DFT results

Within r2SCAN with HSE06 band edges, Ta3Ca on amorphous HfO2 (remark: a learned potential made the glass; doubtful) is found to have a Φ_Bp of 4.513 eV. Cu₂InAlSeS₃ in P1 (at 300 kelvin) was studied in r2SCAN, where its lattice thermal conductivity along the a axis within a single 100 nm grain equals 2.4 W/m·K, its intragrain lattice thermal conductivity along b for a grain size of 100 nm equals 2.3 W/m·K and its intragrain lattice thermal conductivity along c for a grain size of 100 nm equals 2.3 W/m·K. Within r2SCAN+D3(BJ), SnPtS₃Se in Cm (+3% [001] uniaxial strain) is found to have an average volume per atom of 22 Å^3/atom. tetragonal Ag₂CdI₄ in I4̄2m was studied in r2SCAN+rVV10, where its elastic shear modulus equals 5 GPa and its E equals 14 GPa. EuCo2(AsO4)2 in R-3 was studied in r2SCAN+U, where its europium site moment equals 6.87 μB and its cobalt site moment equals -2.61 μB. Within HSE06+BSE, SrCoO₆Br in P312 (-1% [0001] uniaxial strain) is found to have a binding energy E_bind of the lowest momentum-direct exciton of 1.072 eV and an energy of the first bright exciton of 2.265 eV. ZrTi₂NbN₄ in P2/m was studied in r2SCAN, where its principal component of the electric field gradient at the zirconium site equals -1.99 ×10²¹ V/m², its asymmetry parameter of the electric field gradient at Zr equals 0.28, its magnitude of the Zr quadrupole coupling constant equals 8.45 MHz, its highest nuclear quadrupole resonance frequency of zirconium equals 2.50 MHz, its principal component of the electric field gradient at the niobium site equals 1.08 ×10²¹ V/m² and its asymmetry parameter of the electric field gradient at Nb equals 0.77. Within HSE06, Ca₂PtSnO₆ in P2₁/c is found to have a calculated band gap of 2.8 eV. C₂₀H₂₂Mo₂N₂O₈ in P1̄ was studied in r2SCAN+rVV10, where its m*_h (3° off [111]) equals 13 mₑ. Within r2SCAN, MgSe₂O₅ in Pbcn (at 300 kelvin) is found to have a 50% quantile of the κ_L-weighted phonon frequency distribution for a 100 nm grain size of 63 cm-1 and a 90% quantile of the κ_L-weighted phonon frequency distribution for a 100 nm grain size of 237 cm-1. Within HSE06, Rb₂Li₂BaF₇ in I4/mmm is found to have a calculated bandgap E_g for a single spin orientation of 9.52 eV. PdGa in Pm3̄m was studied in r2SCAN, where its calculated density equals 10.03 g cm⁻³, its ⟨d_NN⟩ equals 2.665 Å, its length of lattice vector a equals 3.078 Å and its mean Ga–neighbor distance (8 nearest neighbors) equals 2.665 Å. Within r2SCAN, MgHfN₂ in I4₁/amd is found to have a mean phonon frequency ⟨ω⟩ for Mg atoms of 303 cm-1, a mean phonon frequency ⟨ω⟩ for Hf atoms of 153 cm-1 and a mean phonon frequency ⟨ω⟩ for N atoms of 505 cm-1. Y₂TaPd₉ in P4/mmm was studied in r2SCAN, where its net magnetization equals 0.0 μ_B/atom. Within HSE06 with r2SCAN's spin-orbit shift, the 2D heterostructure PtSeTe/HfSeS (remark: unreliable, as it has next to no gap) is found to have a calculated bandgap of HfSeS of 1.411 eV and a calculated bandgap of PtSeTe of 1.131 eV. RbCuInF₆ in Imma was studied in r2SCAN, where its m_e* (DOS) equals 7.3 mₑ, its CB effective density of states at 300 K equals 5e+20 cm^-3, its energy separation to the next conduction band of the same spin equals 2.02 eV, its m_h* equals 17 mₑ, its m*_DOS,h equals 10 mₑ and its 300 K effective density of valence-band states N_V equals 8.2e+20 cm^-3.